rev-vdW-DF2 gives α-PbO a unit cell volume (4 atoms) of 81.95 Å³.

r²SCAN+rVV10 gives double perovskite Sr2YTaO6 a unit cell volume (Z = 2) of 279.4 Å³.

DFT-r2SCAN gives CaCuSn (space group P63/mmc) a unit cell volume (Z = 2) of 135.3 Å³.

DFT-r2SCAN predicts that monoclinic TlGdW2O8 (space group C2/c) has a unit cell volume of 651.8 Å³ and a number of atoms in the cell of 48.

PET-OMat-S (machine-learned potential) gives monoclinic Ba2CaMgN8 (space group C2) a unit cell volume of 397.7 Å³ and a number of atoms in the cell of 24.

PET-OMat-S (machine-learned potential) gives tetragonal Al2PN (space group P4/mmm) a unit cell volume of 50.53 Å³, a number of atoms in the cell of 4 and a volume per atom of 12.63 Å³.

DFT-PBEsol predicts that cubic Cd2Ta2O7 (space group Fd-3m) has a unit cell volume (Z = 8) of 1123 Å³.

r²SCAN+U gives MnInO2(BO3) (space group P21/c) a unit cell volume (Z = 8) of 638.7 Å³.

PET-OMAD-S (machine-learned potential) gives orthorhombic In3AlAs2Sb2 (space group Fmm2) a unit cell volume of 954.8 Å³ and a number of formula units Z of 4.

DFT-r2SCAN gives monoclinic ordered LaTa0.5Nb0.5O4 (space group Cm) a unit cell volume of 328.3 Å³ and a number of atoms in the cell of 24.

DFT-r2SCAN predicts that La2Pd2Ge (space group Immm) has a unit cell volume (10 atoms) of 227.4 Å³.

OFR2 predicts that Ta4TiV3Fe4 (space group P2/m) has a unit cell volume of 164.5 Å³ and a number of formula units Z of 1.

DFT-PBEsol predicts that monoclinic Ca5As4P4 (space group C2/m) has a unit cell volume of 602.4 Å³, a number of formula units Z of 2 and a volume per atom of 23.17 Å³.

mBEEF gives hexagonal ZrCoGe (space group P6_3/mmc) a unit cell volume of 91.44 Å³, a number of formula units Z of 2 and a volume per atom of 15.24 Å³.

DFT-r2SCAN gives orthorhombic AgPb4 (space group Ccce) a unit cell volume (20 atoms) of 582.4 Å³.

DFT-PBEsol gives InGaAl3P5 (space group R3m) a unit cell volume (hexagonal axes) of 639.8 Å³, a number of atoms in the cell of 30 and a volume per atom of 21.33 Å³.

DFT-r2SCAN gives NaNbO3 (space group R3c) a unit cell volume (hexagonal axes) of 359.1 Å³ and a number of formula units Z of 6.

r²SCAN+rVV10 predicts that Ti2Fe (space group I4/mmm) has a unit cell volume (Z = 2) of 83.60 Å³.

DFT-r2SCAN gives orthorhombic Mg6PdIn5 (space group Cmmm) a unit cell volume (24 atoms) of 510.2 Å³.

PET-MAD-S 1.6 (machine-learned potential) gives monoclinic Cd2TeSe (space group Cm) a unit cell volume of 512.1 Å³ and a number of formula units Z of 4.

SevenNet-0 (machine-learned potential) predicts that Pd4Ag2Au (space group Immm) has a unit cell volume (14 atoms) of 232.0 Å³.

r²SCAN+U gives Mn2V4O13 (space group P-1) a unit cell volume of 274.6 Å³, a number of formula units Z of 1 and a volume per atom of 14.45 Å³.

r²SCAN+rVV10 gives cubic Y2Si2O7 (space group Fd-3m) a unit cell volume (Z = 8) of 883.6 Å³ and a volume per atom of 10.04 Å³.

DFT-r2SCAN gives monoclinic ordered Mg1.5Zn0.5SiO4 (space group Cm) a unit cell volume (28 atoms) of 244.8 Å³ and a volume per atom of 8.743 Å³.

DFT-r2SCAN gives hexagonal LaPdAs (space group P6_3/mmc) a unit cell volume (Z = 2) of 134.6 Å³.

rVV10 predicts that monoclinic ZrNb2Te6 (space group C2/m) has a unit cell volume (18 atoms) of 515.6 Å³.

DFT-r2SCAN predicts that Pt9Ag17As (space group R3m) has a unit cell volume (hexagonal axes) of 1336 Å³ and a number of formula units Z of 3.

DFT-r2SCAN predicts that monoclinic CaY4Se7 (space group Cm) has a unit cell volume (Z = 2) of 631.8 Å³.

DFT-r2SCAN gives cubic NaFeO3 (space group Pm-3m) a unit cell volume of 50.70 Å³, a number of formula units Z of 1 and a volume per atom of 10.14 Å³.

DFT-r2SCAN predicts that trigonal TlLaOSe (space group P-3m1) has a unit cell volume of 411.0 Å³, a number of formula units Z of 4 and a volume per atom of 25.69 Å³.

PET-OMAD-S (machine-learned potential) predicts that tetragonal TaRh2Al (space group P4/mmm) has a unit cell volume of 57.08 Å³, a number of formula units Z of 1 and a volume per atom of 14.27 Å³.

GFN1-xTB (tight binding) predicts that trigonal Ge3C (space group P3m1) has a unit cell volume of 155.4 Å³ and a number of formula units Z of 2.